Simulation summary

Formula, Symmetry, Method, Remark, Result
SnS2 on ZrNCl, -, r2SCAN+rVV10, -, interlayer binding energy 12.27 meV Å⁻²; interlayer spacing 3.399 Å; interlayer dipole step 0.031 eV
GaCs₃Se₃, P2₁/c, r2SCAN+rVV10, -, formation energy per atom -1.31 eV atom⁻¹
Fe₂Ti₄O, Fd3̄m, r2SCAN, -, real dielectric function ε_1(633 nm) 2.9; ε_2 at 633 nm 21
P4/nmm ZrSiSe (001) deposited on Pm3̄m CsBr (110), -, r2SCAN+rVV10 with HSE06 band edges, this method failed a lab check: a barrier's change between two metals on one substrate, E_c − E_F at the interface 3.99 eV; E_F − E_v at the interface 1.57 eV